formula & space group & system & method & result \\
\hline
V2OF4 & C2/c, #15 & 600 K & r2SCAN+U & κ_lat 4.1 W m-1 K-1; lattice thermal conductivity κl in the absence of isotopic disorder 4.1 W m-1 K-1; lattice thermal conductivity κL for 100 nm grains 3.5 W m-1 K-1; thermal diffusivity due to phonons 1.2 mm²/s; constant-volume heat capacity 3.34 MJ/(m³ K); mode-heat-capacity-weighted average anharmonic linewidth as a percentage of frequency 3.8 \\
double perovskite FeCa2SbO6 & - & 300 K & r2SCAN+U & κ_lat 6.2 W m-1 K-1; lattice thermal conductivity κl in the absence of isotopic disorder 6.2 W m-1 K-1; lattice thermal conductivity κL for 100 nm grains 4.4 W m-1 K-1; thermal diffusivity due to phonons 2.2 mm²/s; constant-volume heat capacity 2.78 MJ/(m³ K); mode-heat-capacity-weighted average anharmonic linewidth as a percentage of frequency 2.0 \\
MoLiO2 & R-3m, #166 & 600 K & r2SCAN+U & κ_lat 3.4 W m-1 K-1; lattice thermal conductivity κl in the absence of isotopic disorder 3.4 W m-1 K-1; lattice thermal conductivity κL for 100 nm grains 3.1 W m-1 K-1; thermal diffusivity due to phonons 0.90 mm²/s; constant-volume heat capacity 3.82 MJ/(m³ K); mode-heat-capacity-weighted average anharmonic linewidth as a percentage of frequency 7.9 \\
Sc2S3 & C2/c, #15 & 300 K & r2SCAN meta-GGA & κ_lat 5.3 W m-1 K-1; lattice thermal conductivity κl in the absence of isotopic disorder 5.3 W m-1 K-1; lattice thermal conductivity κL for 100 nm grains 3.4 W m-1 K-1; thermal diffusivity due to phonons 3.0 mm²/s; constant-volume heat capacity 1.75 MJ/(m³ K); mode-heat-capacity-weighted average anharmonic linewidth as a percentage of frequency 1.6 \\
Mg4ZrN4 & P-1 & at 600 K & r2SCAN meta-GGA & lattice contribution to the thermal conductivity parallel to a 3.3 W m-1 K-1; b-direction phonon thermal conductivity kph 3.5 W m-1 K-1; lattice part of the thermal conductivity along c 3.2 W m-1 K-1 \\
In2Se3 & R-3c, #167 & 600 K & r2SCAN+rVV10 & κ_lat 1.1 W m-1 K-1; lattice thermal conductivity κl in the absence of isotopic disorder 1.1 W m-1 K-1; lattice thermal conductivity κL for 100 nm grains 0.93 W m-1 K-1; thermal diffusivity due to phonons 0.69 mm²/s; constant-volume heat capacity 1.61 MJ/(m³ K); mode-heat-capacity-weighted average anharmonic linewidth as a percentage of frequency 7.1 \\
RuBaCl6 & C2/c, #15 & 300 K & r2SCAN+rVV10 & lattice contribution to the thermal conductivity parallel to a 1.1 W m-1 K-1; b-direction phonon thermal conductivity kph 0.79 W m-1 K-1; lattice part of the thermal conductivity along c 0.99 W m-1 K-1 \\
RbVF4·2H2O & C2/c & at 300 K & r2SCAN+U & lattice contribution to the thermal conductivity parallel to a 1.2 W m-1 K-1; b-direction phonon thermal conductivity kph 0.70 W m-1 K-1; lattice part of the thermal conductivity along c 0.93 W m-1 K-1 \\
Cs4SiTe4 & P-43n, #218 & 300 K & r2SCAN+rVV10 & κ_lat 0.39 W m-1 K-1; lattice thermal conductivity κl in the absence of isotopic disorder 0.39 W m-1 K-1; lattice thermal conductivity κL for 100 nm grains 0.34 W m-1 K-1; thermal diffusivity due to phonons 0.46 mm²/s; constant-volume heat capacity 0.85 MJ/(m³ K); mode-heat-capacity-weighted average anharmonic linewidth as a percentage of frequency 4.8 \\
AlCs3Te3 & P21/c, #14 & 300 K & r2SCAN+rVV10 & κ_lat 0.23 W m-1 K-1; lattice thermal conductivity κl in the absence of isotopic disorder 0.23 W m-1 K-1; lattice thermal conductivity κL for 100 nm grains 0.22 W m-1 K-1; thermal diffusivity due to phonons 0.26 mm²/s; constant-volume heat capacity 0.91 MJ/(m³ K); mode-heat-capacity-weighted average anharmonic linewidth as a percentage of frequency 6.2 \\
BeCdS2 & P-4m2, #115 & 300 K & r2SCAN meta-GGA & lattice contribution to the thermal conductivity parallel to a 15 W m-1 K-1; b-direction phonon thermal conductivity kph 15 W m-1 K-1; lattice part of the thermal conductivity along c 11 W m-1 K-1 \\
ordered Ge0.75Si0.25 & P-4m2, #115 & 300 K & r2SCAN meta-GGA & lattice contribution to the thermal conductivity parallel to a 58 W m-1 K-1; b-direction phonon thermal conductivity kph 58 W m-1 K-1; lattice part of the thermal conductivity along c 48 W m-1 K-1 \\
OsLi4H6 & R-3c, #167 & 300 K & r2SCAN meta-GGA & κ_lat 4.2 W m-1 K-1; lattice thermal conductivity κl in the absence of isotopic disorder 4.3 W m-1 K-1; lattice thermal conductivity κL for 100 nm grains 3.5 W m-1 K-1; constant-volume heat capacity 2.54 MJ/(m³ K) \\
CaSn2O5 & Cmcm & at 600 K & r2SCAN meta-GGA & κ_lat 2.5 W m-1 K-1; lattice thermal conductivity κl in the absence of isotopic disorder 2.5 W m-1 K-1; lattice thermal conductivity κL for 100 nm grains 2.1 W m-1 K-1; thermal diffusivity due to phonons 0.92 mm²/s; constant-volume heat capacity 2.70 MJ/(m³ K); mode-heat-capacity-weighted average anharmonic linewidth as a percentage of frequency 7.8 \\
ZrAg2Fr2Se4 & C222, #21 & 300 K & r2SCAN+rVV10 & lattice contribution to the thermal conductivity parallel to a 0.75 W m-1 K-1; b-direction phonon thermal conductivity kph 0.55 W m-1 K-1; lattice part of the thermal conductivity along c 0.80 W m-1 K-1 \\
CaMnGe & P4/nmm & at 600 K & r2SCAN meta-GGA & κ_lat 3.2 W m-1 K-1; lattice thermal conductivity κl in the absence of isotopic disorder 3.3 W m-1 K-1; lattice thermal conductivity κL for 100 nm grains 2.6 W m-1 K-1; thermal diffusivity due to phonons 1.7 mm²/s; constant-volume heat capacity 1.91 MJ/(m³ K); mode-heat-capacity-weighted average anharmonic linewidth as a percentage of frequency 1.4 \\